Computed values

Within r2SCAN, HfIrPt (Cmcm) is found to have an average interband ε₂ between 800 and 2500 nm of 28.

Within r2SCAN, La2NiSi (Amm2, orthorhombic) is found to have an average interband ε₂ between 800 and 2500 nm of 36.

Fe2CoCuN (P4/mmm) was studied in r2SCAN, where its average interband ε₂ between 800 and 2500 nm equals 25.

BaAgAs2 (Cmcm) was studied in r2SCAN+rVV10, where its average interband ε₂ between 800 and 2500 nm equals 8.9.

TiRhCu (Pnma, orthorhombic) was studied in r2SCAN, where its average interband ε₂ between 800 and 2500 nm equals 40.

Within r2SCAN, CrMnAl2 (P4mm, tetragonal) is found to have an average interband ε₂ between 800 and 2500 nm of 26.

Hf2Pt4Zn3 (C2/m, monoclinic) was studied in r2SCAN, where its average interband ε₂ between 800 and 2500 nm equals 31.

NiGeTe (P21/c, monoclinic) was studied in r2SCAN, where its average interband ε₂ between 800 and 2500 nm equals 32.

Mg3Pd12Cu (P4/mmm, tetragonal) was studied in r2SCAN, where its average interband ε₂ between 800 and 2500 nm equals 38.

Within r2SCAN, Sc6Au5Sn (Immm, orthorhombic) is found to have an average interband ε₂ between 800 and 2500 nm of 20.

YNbSn (P4/nmm) was studied in r2SCAN, where its average interband ε₂ between 800 and 2500 nm equals 18.

Pt5Cu (C2/m, monoclinic) was studied in r2SCAN, where its average interband ε₂ between 800 and 2500 nm equals 76.